Calculations on the (Li_Ga + Li_Ga) complex in wurtzite gallium mononitride (P6_3mc, no. 186) with r2SCAN meta-GGA (remark: the host may rearrange around Li_Ga–Li_Ga(-1)) yield a transition level (−/3−) above Ev of 0.89 eV.

With HSE06 hybrid DFT, we obtain for the V_Ti defect in O8Pb2Ti3 (C2/m, no. 12) (Wyckoff site 4h, x = 0, y = 0.26, z = 0.5) a double donor level (2+/+) above Ev of 0.16 eV, a double donor level (2+/+) below Ec of 2.65 eV, a transition level (2−/4−) above Ev of 0.56 eV and a transition level (2−/4−) below Ec of 2.26 eV.

Calculations on the Zr_Si defect in sinoite (disilicon dinitride oxide) with DD-RSH-CAM (remark: further charges may be stable) yield a donor level (+/0) above Ev of 1.01 eV, a donor level (+/0) below Ec of 7.12 eV, a transition level (0/2−) above Ev of 6.67 eV, a transition level (0/2−) below Ec of 1.47 eV, a triple acceptor level (2−/3−) above Ev of 7.78 eV and a triple acceptor level (2−/3−) below Ec of 0.36 eV.

With HSE06 hybrid DFT, we obtain for the Cl_i defect in cubic diindium trioxide (remark: further charges may be stable) a transition level (3+/+) above Ev of 0.46 eV, a transition level (3+/+) below Ec of 2.13 eV, a transition level (+/−) above Ev of 1.72 eV and a transition level (+/−) below Ec of 0.88 eV.

Calculations on the V_F defect in FLuO3Se (P2_1/m, no. 11) with DD-RSH-CAM (remark: further charges may be stable) yield a donor level (+/0) above Ev of 5.39 eV, a donor level (+/0) below Ec of 2.10 eV and an acceptor level (0/−) above Ev of 6.96 eV.

With r2SCAN+rVV10 with HSE06 band edges, we obtain for the S_Se defect in Ba2SSe (R-3m, no. 166) (remark: Its formation energy is below zero at every Fermi level, so either the crystal takes up this defect in bulk, or a competing phase that would limit it isn't listed) a donor level (+/0) above Ev of 0.01 eV and a donor level (+/0) below Ec of 2.89 eV.

With HSE06 hybrid DFT, we obtain for the F_Se defect in wurtzite-stannite Cu2MgSe4Si (Wyck. 4b, frac. coords. 0.23 0.84 0.87) a transition level (+/−) above Ev of 1.32 eV and a transition level (+/−) below Ec of 0.85 eV.

With HSE06 hybrid DFT, we obtain for the F_O defect in LaO9V3 (P2_1/m, no. 11) (4f position, fractional coordinates 0.28, 0.11, 0.78) a donor level (+/0) above Ev of 2.05 eV and a donor level (+/0) below Ec of 2.15 eV.

With r2SCAN with HSE06 band edges, we obtain for the Al_Hf defect in tetragonal hafnium(IV) oxide a transition level (+/−) above Ev of 1.36 eV and a transition level (+/−) below Ec of 5.01 eV.

Calculations on Cr on Zr's site in Bi2ZnZrO6 (R3) with r2SCAN with HSE06 band edges yield a double donor level (2+/+) above Ev of 1.46 eV, a double donor level (2+/+) below Ec of 2.80 eV, a donor level (+/0) above Ev of 1.53 eV, a donor level (+/0) below Ec of 2.72 eV, an acceptor level (0/−) above Ev of 1.78 eV and an acceptor level (0/−) below Ec of 2.48 eV.

Calculations on the H_i defect in inverse spinel dizinc stannate (Imma, no. 74) with HSE06 hybrid DFT yield a donor level (+/0) above Ev of 2.79 eV and a donor level (+/0) below Ec of 0.03 eV.

With DD-RSH-CAM, we obtain for As on O's site in cubic Sc2O3 (Ia-3) (remark: further charges may be stable) a transition level (3+/+) above Ev of 3.53 eV, a transition level (3+/+) below Ec of 3.75 eV, a transition level (+/−) above Ev of 4.50 eV and a transition level (+/−) below Ec of 2.78 eV.

With r2SCAN with HSE06 band edges, we obtain for O vacancy in La2ScAlO6 (P21/c) (site 4e at 0.19 0.01 0.26) a double acceptor level (−/2−) above Ev of 5.87 eV.

Calculations on the V_Hf defect in Hf2N2O (P1, no. 1) (1a position with (x, y, z) = (0.3, 0.04, 0.75)) with r2SCAN with HSE06 band edges (remark: further charges may be stable) yield a transition level (2+/4−) above Ev of 1.32 eV and a transition level (2+/4−) below Ec of 1.84 eV.

With DD-RSH-CAM, we obtain for the Bi_Si defect in β-trisilicon tetranitride (remark: further charges may be stable) a transition level (+/−) above Ev of 2.73 eV, a transition level (+/−) below Ec of 4.19 eV, a double acceptor level (−/2−) above Ev of 5.55 eV, a double acceptor level (−/2−) below Ec of 1.37 eV, a triple acceptor level (2−/3−) above Ev of 5.90 eV and a triple acceptor level (2−/3−) below Ec of 1.02 eV.

With DD-RSH-CAM, we obtain for vanadium on the La site in m-lanthanum orthovanadate an acceptor level (0/−) above Ev of 4.26 eV, an acceptor level (0/−) below Ec of 2.43 eV and a double acceptor level (−/2−) above Ev of 4.81 eV.

With HSE06 hybrid DFT, we obtain for the Zn_Si defect in quartz (silicon(IV) oxide) (P3_221, no. 154) a double acceptor level (−/2−) above Ev of 3.26 eV and a double acceptor level (−/2−) below Ec of 4.54 eV.

Calculations on the V_F defect in FO4PZr (C2/c, no. 15) with r2SCAN with HSE06 band edges (remark: further charges may be stable) yield a donor level (+/0) above Ev of 4.39 eV, a donor level (+/0) below Ec of 1.75 eV, an acceptor level (0/−) above Ev of 4.96 eV and an acceptor level (0/−) below Ec of 1.17 eV.

With HSE06 hybrid DFT, we obtain for the Al_Zr defect in As6O24SrZr4 (R-3, no. 148) (Wyckoff position 6c at (0, 0, 0.15)) (remark: further charges may be stable) a donor level (+/0) above Ev of 0.76 eV, a donor level (+/0) below Ec of 5.65 eV, an acceptor level (0/−) above Ev of 0.99 eV and an acceptor level (0/−) below Ec of 5.42 eV.

With HSE06 hybrid DFT, we obtain for the La_Sr defect in BCaN3Sr2 (P4/mmm, no. 123) a donor level (+/0) above Ev of 1.70 eV and a donor level (+/0) below Ec of 0.00 eV.